First-principles data

V4Cr3Ru2 (space group P-3m1); r2SCAN meta-GGA; electrons per atom (filled shells, V 3d): 3.9; band centre from the Fermi level (filled shells, V 3d): -2.16 eV; electrons per atom (filled shells, Cr 3d): 5.1; band centre from the Fermi level (filled shells, Cr 3d): -2.21 eV; electrons per atom (filled shells, Ru 4d): 7.3; band centre from the Fermi level (filled shells, Ru 4d): -3.52 eV
InP (110) covered by HgCdTe₂ (100) [zincblende (110)]; r2SCAN+rVV10; work of separation: 0.568 J/m²; shortest distance across: 2.48 Å; interface dipole: 0.0607 eV
Zn₃Hf₂O₇ (space group Cmc2₁, orthorhombic); r2SCAN meta-GGA; computed least direct gap: 3.29 eV
Tl5I2Br3 (space group C2/m); r2SCAN+rVV10; hole mass (at 16° from [101]): 0.45 m_e; hole mass (at 8° from [10−1]): 0.52 m_e; hole mass (along b): 0.86 m_e